Crystal; Functional; Result
Cu overlayer on Rh(111) at a temperature of 100 °C and a pressure of 10000 Pa; PBE; "energy change of the most favourable swap with the second atomic layer 0.37 eV; energy barrier for O + H 1.14 eV; decimal logarithm of the time required for cleaning, in s 1.48"
osmium (0001) facet at a temperature of 400 °C, a pressure of 10000 Pa and a strain of +2%; PBE; "energy change of the most favourable swap with the second atomic layer 0.00 eV; energy barrier for O + H 1.63 eV; activation energy for OH + H 0.86 eV; decimal logarithm of the time required for cleaning, in s -1.05"